First-principles data

Sn(AsO4)F in Pnma, No. 62 / r2SCAN / energy above hull 0.0 meV/atom / cohesive energy 4.34 eV/atom / density 4.72 g/cm³ / formation energy with spin-orbit coupling -1.715 eV/atom
Bi6UO12 in R-3, No. 148 / r2SCAN / energy above hull 0.0 meV/atom / cohesive energy 4.55 eV/atom / density 8.96 g/cm³ / formation energy with spin-orbit coupling -1.615 eV/atom
K2Al2Sb2O7 in P-3m1, No. 164 / r2SCAN / energy above hull 0.0 meV/atom / cohesive energy 4.94 eV/atom / density 3.64 g/cm³ / formation energy with spin-orbit coupling -2.333 eV/atom
MnF4 in Pnma / r²SCAN+U+rVV10 / energy above hull 38 meV/atom / density 3.36 g/cm³
Ba(O2)2 in C2, No. 5 / r2SCAN / energy above hull 86 meV/atom / cohesive energy 3.86 eV/atom / density 4.34 g/cm³
C10H8IN3NiO in C2/m, No. 12 / r²SCAN+rVV10 / energy above hull 279 meV/atom / cohesive energy 5.01 eV/atom / density 2.19 g/cm³ / formation energy with spin-orbit coupling -0.036 eV/atom
CaYTi2O6 in Pc, No. 7 / r²SCAN+U / energy above hull 1 meV/atom / density 4.67 g/cm³
Mg2FeO3 in Cm, No. 8 / r²SCAN+U / energy above hull 14 meV/atom / density 4.39 g/cm³
KFe2S3 in Cmcm, No. 63 / r2SCAN / energy above hull 0.0 meV/atom / cohesive energy 4.08 eV/atom / density 2.97 g/cm³; vs observed: density 3.1 g/cm³ (rasvumite, measured specific gravity)
BaAg2SiTe3S in Cm / r²SCAN+rVV10 / energy above hull 59 meV/atom / cohesive energy 3.70 eV/atom / density 5.61 g/cm³ / formation energy with spin-orbit coupling -0.697 eV/atom
LaNbO4 in I41/amd / r2SCAN / energy above hull 77 meV/atom / cohesive energy 6.97 eV/atom / density 4.96 g/cm³; vs observed: LaNbO4 (monoclinic, C2/c): density 5.906 g/cm³ (powder, X-ray density, XRD unit cell)
Rb2KMg2F7 in I4/mmm, No. 139 / r2SCAN / energy above hull 1 meV/atom / cohesive energy 4.45 eV/atom / density 3.70 g/cm³
Cs2RbSn2F7 in C2/m / r2SCAN / energy above hull 66 meV/atom / cohesive energy 3.91 eV/atom / density 4.28 g/cm³ / formation energy with spin-orbit coupling -2.670 eV/atom
SrLaFeVO6 in P1, No. 1 / r²SCAN+U / energy above hull 34 meV/atom / density 6.01 g/cm³
V11Sb9O40 in P-1, No. 2 / r²SCAN+U / energy above hull 23 meV/atom / density 5.81 g/cm³ / formation energy with spin-orbit coupling -2.103 eV/atom
AgUNbO6 in P-31c, No. 163 / r2SCAN / energy above hull 53 meV/atom / cohesive energy 6.08 eV/atom / density 6.90 g/cm³ / formation energy with spin-orbit coupling -2.577 eV/atom
KNpO2(CO3) in P6_3/mmc, No. 194 / r2SCAN / energy above hull 0.0 meV/atom / cohesive energy 5.91 eV/atom / density 5.39 g/cm³ / formation energy with spin-orbit coupling -2.531 eV/atom
C6H8Li2O10S2 in P-1, No. 2 / r²SCAN+rVV10 / energy above hull 125 meV/atom / cohesive energy 4.67 eV/atom / density 1.95 g/cm³
LiLaMo2O8 in I-4, No. 82 / r2SCAN / energy above hull 14 meV/atom / cohesive energy 5.89 eV/atom / density 4.81 g/cm³
C10H10Cl2O3 in P2_1, No. 4 / r²SCAN+rVV10 / energy above hull 249 meV/atom / cohesive energy 4.76 eV/atom / density 1.66 g/cm³
Cs2Ag2PuTe4 in C2/m, No. 12 / r²SCAN+rVV10 / energy above hull 0.0 meV/atom / cohesive energy 3.37 eV/atom / density 6.51 g/cm³ / formation energy with spin-orbit coupling -0.970 eV/atom
Cs2CeGdS4 in P-3m1, No. 164 / r²SCAN+rVV10 / energy above hull 5 meV/atom / cohesive energy 4.94 eV/atom / density 4.74 g/cm³
ZrHTeBr in R3m, No. 160 / r²SCAN+rVV10 / energy above hull 0.0 meV/atom / cohesive energy 4.21 eV/atom / density 5.87 g/cm³ / formation energy with spin-orbit coupling -1.133 eV/atom
Ba4Pd in I4/mmm / r²SCAN+rVV10 / energy above hull 8 meV/atom / cohesive energy 2.92 eV/atom / states at Fermi level 0.62 per eV per atom / density 4.10 g/cm³